We ran HSE06+D3 on hexagonal LiSnN (space group P63mc, No. 186) and found that its volume of the conventional unit cell is 84.18 Å³, its number of formula units Z is 2 and its volume per atom is 14.03 Å³.
When MnNiRhSn (space group F-43m) is calculated with r²SCAN, the unit-cell volume is 234.4 Å³ and the number of atoms in the cell is 16.
When tetragonal Li2CuScN2 (space group P-4m2, No. 115) is calculated with GGA-PBEsol, the cell volume V (6 atoms) is 61.32 Å³.
We ran PBEsol+D3(BJ) on monoclinic silicon tetrahydride (space group C2/c, No. 15) and found that its cell volume (Z = 4) is 207.0 Å³ and its volume per atom is 10.35 Å³.
We ran r²SCAN on tetragonal Pt5PbP (space group P4/mmm, No. 123) and found that its unit-cell volume is 115.2 Å³, its number of atoms in the cell is 7 and its volume per atom is 16.46 Å³.
We ran GGA-PBE on monoclinic Rb4MnSe3 (space group Cc, No. 9) and found that its unit cell volume (32 atoms) is 1415 Å³.
We ran GGA-PBE on hexagonal HfTiN2 (space group P-6m2, No. 187) and found that its volume of the unit cell is 42.76 Å³, its number of formula units Z is 1 and its volume per atom is 10.69 Å³.
We ran SevenNet-l3i5 (machine-learned potential) on orthorhombic SnSiO4 (space group C2221, No. 20) and found that its volume of the conventional unit cell is 420.1 Å³ and its number of formula units Z is 4.
We ran r2SCAN+rVV10 on orthorhombic La2GeTe4 (space group Cmcm, No. 63) and found that its unit-cell volume (140 atoms) is 4281 Å³ and its volume per atom is 30.58 Å³.
When trigonal In4PAsSb2 (space group P3m1, No. 156) is calculated with PET-MAD-S 1.6 (machine-learned potential), the unit cell volume is 246.9 Å³ and the number of formula units Z is 1.
We ran r2SCAN+rVV10 on NaLiSn2N2 (space group Pmn21) and found that its cell volume is 196.2 Å³ and its number of formula units Z is 2.
We ran SevenNet-l3i5 (machine-learned potential) on tetragonal barium metatitanate (space group P4mm, No. 99) and found that its cell volume is 67.28 Å³, its number of formula units Z is 1 and its volume per atom is 13.46 Å³.
We ran GGA-PBEsol on rhombohedral Y3SeS2F3 (space group R32, No. 155) and found that its volume of the conventional unit cell (hexagonal axes) is 454.9 Å³, its number of atoms in the cell is 27 and its volume per atom is 16.85 Å³.
When Ba3Rh3Sn (space group Cmcm) is calculated with r²SCAN, the cell volume (28 atoms) is 769.4 Å³.
When rhombohedral LaAuCu2 (space group R3m, No. 160) is calculated with GGA-PBEsol, the unit cell volume (hexagonal axes) is 235.2 Å³, the number of atoms in the cell is 12 and the volume per atom is 19.60 Å³.
We ran GGA-PBEsol on orthorhombic YZn2Ga (space group Cmcm, No. 63) and found that its unit cell volume (16 atoms) is 283.7 Å³.